Computed values

r2SCAN+U predicts that Ra2YCu2CoO7 in Pmmm has an energy above hull (E$_{hull}$) of 41 meV/atom, a mass density of 7.64 g/cm^3 and a ΔH$_{f}$ (incl. SOC) of -2.100 eV per atom.
r²SCAN predicts that BaF$_{6}$Sn in #166 has an energy above hull (E$_{hull}$) of 6 meV/atom, a cohesive energy of the solid of 4.69 eV per atom, a mass density of 5.08 g/cm^3 and a ΔH$_{f}$ (incl. SOC) of -3.361 eV per atom.